Calculated properties

| crystal | space group | method | calculated VBM–CBM gap [eV] |
|---|---|---|---|
| tetragonal FeAl2Se4 | I-4 | r2SCAN | 0.73 |
| La2C2SO | Cm | HSE06 | 3.27 |